DFT results

Q: What does r2SCAN+rVV10 give for tetragonal tin(100) on an α-Al(100) substrate, fit 4?
A: The ideal work of separation is 1.37 J/m², the minimum interfacial distance is 2.88 angstrom and the junction contact potential is -0.0976 eV.

Task: estimate the r2SCAN+rVV10 result for the gold(001)–nickel disilicide (110) interface.
Answer: ideal work of separation 2.47 J/m², work of adhesion (limited to the metal's work of cohesion) 2.47 J/m², θc 39 degrees and equilibrium interface separation deq 2.00 angstrom